DFT results

Compound; Symmetry; Method; Result; observed
tetragonal Al₁₆Ir₃Sc₄; P4/mmm, #123; r2SCAN; "rigidity modulus 63.7 GPa; Young's modulus 160 GPa; Poisson's ratio 0.26; density ρ 4.99 g cm⁻³; bulk modulus under hydrostatic loading 110 GPa; universal anisotropy index A^U 0.44"; -
hexagonal Sn₃Zr₅N; P6₃/mcm, #193; r2SCAN; "rigidity modulus 74 GPa; Young's modulus 187 GPa"; -
Ca2RhTaO6; P21/c; r2SCAN; "rigidity modulus 90.7 GPa; Young's modulus 234 GPa; Poisson's ratio 0.29; density ρ 6.52 g cm⁻³; bulk modulus under hydrostatic loading 188 GPa; universal anisotropy index A^U 0.65"; -
cubic HgEr; Pm3̄m, #221; r2SCAN; "rigidity modulus 31.6 GPa; Young's modulus 83.6 GPa; Poisson's ratio 0.32; density ρ 12.5 g cm⁻³; bulk modulus under hydrostatic loading 78.5 GPa; universal anisotropy index A^U 0.67"; -
orthorhombic Ag₃PSe₄; Pmn2₁, #31; r2SCAN; "rigidity modulus 12.6 GPa; Young's modulus 34.2 GPa; Poisson's ratio 0.36; density ρ 5.71 g cm⁻³; bulk modulus under hydrostatic loading 40.6 GPa; universal anisotropy index A^U 0.43"; -
monoclinic Ta₂Nd₂O₇Cl₂; C2/m, #12; r2SCAN; "rigidity modulus 63.6 GPa; Young's modulus 166 GPa; Poisson's ratio 0.30; density ρ 7.23 g cm⁻³; bulk modulus under hydrostatic loading 135 GPa; universal anisotropy index A^U 0.83"; -
triclinic V₄OF₁₁; P1, #1; r2SCAN+U; "rigidity modulus 40.4 GPa; Young's modulus 84.4 GPa; Poisson's ratio 0.04; density ρ 3.58 g cm⁻³; bulk modulus under hydrostatic loading 25.3 GPa; universal anisotropy index A^U 3.6"; -
orthorhombic Y₂GeSi; Amm2, #38; r2SCAN; "rigidity modulus 65.9 GPa; Young's modulus 159 GPa; Poisson's ratio 0.20; density ρ 5.21 g cm⁻³; bulk modulus under hydrostatic loading 89.2 GPa; universal anisotropy index A^U 0.49"; -
Y2CuZnAs2O2; P-4m2; r2SCAN; "rigidity modulus 40.9 GPa; Young's modulus 106 GPa; Poisson's ratio 0.29; density ρ 6.03 g cm⁻³; bulk modulus under hydrostatic loading 83.3 GPa; universal anisotropy index A^U 0.45"; -
SrCuO2; Cmcm; r2SCAN; "rigidity modulus 48.5 GPa; Young's modulus 125 GPa; Poisson's ratio 0.29; density ρ 5.34 g cm⁻³; bulk modulus under hydrostatic loading 91.5 GPa; universal anisotropy index A^U 1.7"; density = 5.32 g/cm³ (single crystal, X-ray density)
TaNbAs4; Cm; r2SCAN; "rigidity modulus 101 GPa; Young's modulus 245 GPa; Poisson's ratio 0.21; density ρ 8.75 g cm⁻³; bulk modulus under hydrostatic loading 138 GPa; universal anisotropy index A^U 0.26"; -
tetragonal SnRhMg; P4/nmm, #129; r2SCAN; "rigidity modulus 28.8 GPa; Young's modulus 77.5 GPa; Poisson's ratio 0.35; density ρ 6.99 g cm⁻³; bulk modulus under hydrostatic loading 83.2 GPa; universal anisotropy index A^U 2.7"; -
monoclinic C₁₀H₁₁NO₈Zn; P2₁, #4; r2SCAN+rVV10; "rigidity modulus 16.8 GPa; Young's modulus 42.8 GPa; Poisson's ratio 0.28; density ρ 2.12 g cm⁻³; bulk modulus under hydrostatic loading 28.9 GPa; universal anisotropy index A^U 2.0"; -
trigonal Ga₂CrTi₃C₂; P3m1, #156; r2SCAN; "rigidity modulus 117 GPa; Young's modulus 277 GPa; Poisson's ratio 0.18; density ρ 5.71 g cm⁻³; bulk modulus under hydrostatic loading 145 GPa; universal anisotropy index A^U 0.01"; -
Sb4O7; P-1; r2SCAN; "rigidity modulus 40.6 GPa; Young's modulus 96.2 GPa; Poisson's ratio 0.19; density ρ 6.08 g cm⁻³; bulk modulus under hydrostatic loading 44.8 GPa; universal anisotropy index A^U 1.3"; -
tetragonal CdAg₂GeTe₄; I4̄, #82; r2SCAN+rVV10; "rigidity modulus 13.6 GPa; Young's modulus 37.2 GPa; Poisson's ratio 0.37; density ρ 5.97 g cm⁻³; bulk modulus under hydrostatic loading 46.0 GPa; universal anisotropy index A^U 0.91"; -